Simulation summary

When holes in the valence band of WMoSe₃S (space group P6̄m2, hexagonal) is calculated with r²SCAN with spin–orbit coupling (remark: The undoped crystal's own electrons and holes change the coefficient by 10 μV/K or more up to 10¹⁸ per cm³ at 600 K and up to 10¹⁹ at 900 K, and the second set's often at heavier doping and lower temperature too. Those values, of which some even have their sign reversed, hang on the gap, and on giving electrons and holes the same relaxation time. r2SCAN usually makes a gap too narrow. HSE06 gives these bands a gap of 0.79 eV), the Seebeck coefficient S at T = 900 K and doping concentration 1e+18 cm⁻³ is -30 μV/K, the Seebeck coefficient S at T = 900 K and doping concentration 1e+19 cm⁻³ is 345 μV/K, the Seebeck coefficient S at T = 900 K and doping concentration 1e+20 cm⁻³ is 240 μV/K and the Seebeck coefficient S at T = 900 K and doping concentration 1e+21 cm⁻³ is 107 μV/K.